DFT results

Pt-Ru-Al compound PtRuAl2 [Fm-3m, cubic] / PBEsol+DMFT / electronic specific heat coefficient: 2.632 mJ/(mol K²)